{"formula": "IrAuS₄", "sg": "No. 10", "case": "(001) in-plane biaxial strain of +0.75%", "xc": "r2SCAN meta-GGA", "volume per atom [A^3/atom]": 19.2}
{"formula": "zinc silicate phase II", "xc": "HSE06 hybrid DFT", "calculated minimum direct energy gap [eV]": 4.80, "observed": "Zn2SiO4 (willemite, R-3): band gap 5.4 eV"}